Computed values

crystal & symmetry & theory & result \\
\hline
Sr$_6$GaN$_5$ & P6$_3$/mcm & HSE06 & unit cell volume 498.5 Å³; number of atoms in the cell 24 \\
Rb$_2$MgSiS$_4$ & I$\bar{4}$2m & BLYP & conventional cell volume (Z = 2) 450.3 Å³ \\
MgAuBiTe$_3$ & P2$_1$/m & SevenNet-0 (machine-learned potential) & unit cell volume 369.2 Å³; number of formula units Z 2 \\
MgCu2-type YNi$_2$ & - & r2SCAN & unit-cell volume (Z = 8) 361.2 Å³ \\
Rb$_3$La$_2$PuSe$_6$ & C2/m & r2SCAN+rVV10 & unit cell volume 792.2 Å³; number of formula units Z 2; volume per atom 33.01 Å³ \\
Na4BrCl3 & Pm-3m & rev-vdW-DF2 & unit cell volume 184.8 Å³; number of atoms in the cell 8 \\
SnGe$_2$Si$_5$ & R3m & optPBE-vdW & conventional cell volume (hexagonal axes) 556.2 Å³; number of formula units Z 3 \\
W$_3$O$_5$(PO$_4$)$_2$ & P$\bar{1}$ & r2SCAN+rVV10 & volume of the unit cell (18 atoms) 249.1 Å³; volume per atom 13.84 Å³ \\
marcasite FeS$_2$ & - & r2SCAN & volume of the unit cell (6 atoms) 80.84 Å³ \\
TiCrGe & Pnma & r2SCAN & cell volume (Z = 4) 182.2 Å³ \\
Fe3MoN4 & Pm-3m & r2SCAN & cell volume 75.68 Å³; number of formula units Z 1; volume per atom 9.460 Å³ \\
Pd4Au3Ag2Sn3 & P-3m1 & PBEsol & unit cell volume 205.7 Å³; number of atoms in the cell 12; volume per atom 17.15 Å³ \\
Pb$_3$ZnS$_2$Te$_2$ & R3m & PBEsol & volume of the conventional unit cell (hexagonal axes, Z = 3) 827.9 Å³ \\
Ge$_4$As$_2$Te$_7$ & R$\bar{3}$m & r2SCAN+rVV10 & unit cell volume (hexagonal axes) 1055 Å³; number of atoms in the cell 39 \\
HfBe$_7$ & P$\bar{6}$m2 & PET-OMAD-S (machine-learned potential) & unit cell volume 84.24 Å³; number of formula units Z 1 \\
AlInSi$_2$S$_6$ & P312 & rev-vdW-DF2 & unit cell volume 207.0 Å³; number of atoms in the cell 10 \\